With HSE06, we obtain for IrPt$_2$Cu [Pmmm, orthorhombic] a lowest optical phonon frequency at Γ (imaginary shown as negative) of 101.8 cm^-1.

With HSE06, we obtain for a defect pair of Ti at the Hf position and Al at the Hf position (Ti$_{Hf}$–Al$_{Hf}$) in hafnia (HfO$_2$) [Pca2$_1$, orthorhombic] (remark: the host may rearrange around Al_Hf–Ti_Hf(+1)) a trap level E$_t$ − E$_v$ (+/0) of 0.62 eV and a trap depth E$_c$ − E$_t$ (+/0) of 5.46 eV.

With r²SCAN+U, we obtain for ScW4O12 [C2/m] a nearest-neighbour W–O distance of 1.90 Å and a nearest-neighbour Sc–O distance of 2.15 Å.

With r²SCAN, we obtain for Y$_3$RuPt$_2$ [P4/mmm, tetragonal] an ε$_2$ at 3 eV excluding the intraband (Drude) term of 7.3 and an ε$_2$ at 5 eV excluding the intraband (Drude) term of 9.5.

With r²SCAN+rVV10, we obtain for RbBaAs$_3$ [C2/m, monoclinic] a V$_{zz}$(Rb) of -2.70 ×10²¹ V/m², a η$_Q$(Rb) of 0.64, an unsigned quadrupole coupling constant (QCC) of Rb of 8.72 MHz, a highest nuclear quadrupole resonance frequency of rubidium of 4.65 MHz, a V$_{zz}$(Ba) of 6.11 ×10²¹ V/m² and a η$_Q$(Ba) of 0.40.

With r²SCAN, we obtain for Y$_7$Au$_2$Te$_2$ [Imm2, orthorhombic] a nearest-neighbour Y–Au distance of 2.93 Å and a nearest-neighbour Y–Te distance of 3.14 Å.

With r²SCAN, we obtain for Zr2Zn16Ga [R3m] an abs. cross section per particle volume (small sphere in water, 400–700 nm) of 8.3 μm²/μm³ and an abs. cross section per particle volume (small sphere in water, 700–1350 nm) of 4.1 μm²/μm³.

Calculations on TiTeSe [P2$_1$/m, monoclinic] with r²SCAN+rVV10 yield an interband ε$_2$ averaged over 800–2500 nm of 22.

With r²SCAN with spin–orbit coupling, we obtain for electron carriers in ZnVAsO$_6$ [P$\bar{3}$1c, trigonal] a maximum power factor divided by relaxation time at 300 K of 8.2 ×10¹⁰ W/(m K² s), a maximum power factor divided by relaxation time at 600 K of 29 ×10¹⁰ W/(m K² s) and a maximum power factor divided by relaxation time at 900 K of 41 ×10¹⁰ W/(m K² s).

With r²SCAN shifted to the HSE06 gap, we obtain for BaIrV$_2$O$_8$ [P$\bar{3}$, trigonal] a calculated onset–gap separation (E$_{onset}$ − E$_{gap}$) of 0.00 eV, a threshold energy for direct absorption of 10 per micrometer of 1.28 eV, a direct optical absorption coefficient α at λ = 589 nm of 2.3 per μm and an ideal solar cell efficiency for a 0.5 μm thick absorber with direct absorption only of 18.4 %.

Calculations on potassium gallium hydride (KGaH$_4$) [Pnma, orthorhombic] with r²SCAN yield a formation enthalpy of -0.26 eV/atom.

Calculations on ScPt$_5$Al$_2$ [I4/mmm, tetragonal] with r²SCAN yield a B$_0$ of 210 GPa.